Calculated properties

cubic ceria(110)/tetragonal copper aluminum diselenide (110) heterointerface by r²SCAN+rVV10 with HSE06 band edges => valence offset (film less substrate) -2.05 eV, conduction offset (film less substrate) -0.877 eV
Pca21 HfO2(100) on R-3 SbI3(10-11) by r²SCAN+rVV10 with HSE06 band edges => valence offset (film less substrate) -2.65 eV, conduction offset (film less substrate) 1.20 eV
cubic indium arsenide (110)/tetragonal zinc tin arsenide (110) heterointerface by r²SCAN+rVV10 with HSE06 band edges (remark: not checked against measurements) => valence offset (film less substrate) -0.03 eV, conduction offset (film less substrate) -0.38 eV
R-3m B(10-11) on P-3m1 CaMg2As2(0001) by r²SCAN+rVV10 with HSE06 band edges => valence offset (film less substrate) 0.374 eV, conduction offset (film less substrate) 0.584 eV